Simulation summary

At the PBEsol level, cubic BaSnO3 (space group Pm-3m) shows a cell volume V of 70.34 Å³ and a number of atoms in the cell of 5. At the r2SCAN+rVV10 level, HfNbSTe3 (space group P3m1) shows a cell volume V of 161.7 Å³, a number of formula units Z of 1 and a volume per atom of 26.95 Å³. According to r2SCAN+rVV10, CsAlW2O8 (space group P-3m1) has a conventional cell volume of 212.3 Å³ and a number of atoms in the cell of 12. At the rigid-ion Morse (force field) level, rutile SnO2 (space group P42/mnm) shows a unit cell volume of 71.80 Å³ and a number of atoms in the cell of 6. At the MS-PBEl level, In3AlSb3As (space group Pm) shows a conventional cell volume of 259.4 Å³ and a number of atoms in the cell of 8. At the r2SCAN level, MgYbLi2S3 (space group Pnma) shows a cell volume of 548.0 Å³ and a number of formula units Z of 4. At the r2SCAN level, Na7BiMg2HgTeO12 (space group C2) shows a unit cell volume (Z = 2) of 577.9 Å³. At the r2SCAN+D4 level, SiHIF2 (space group P-1) shows a cell volume (Z = 2) of 212.5 Å³. At the PET-OMat-S (machine-learned potential) level, TiNbMoAl5 (space group P4/mmm) shows a unit cell volume of 128.4 Å³ and a number of atoms in the cell of 8. At the r2SCAN level, PbPtZr6 (space group Pm-3) shows a volume of the conventional unit cell of 171.1 Å³ and a number of atoms in the cell of 8. According to r2SCAN+D3(BJ)-ATM, SrBa5O6 (space group C2/m) has a unit-cell volume of 489.7 Å³, a number of atoms in the cell of 24 and a volume per atom of 20.40 Å³. At the r2SCAN level, Si (space group P-31m) shows a volume of the conventional unit cell of 1064 Å³ and a number of atoms in the cell of 50.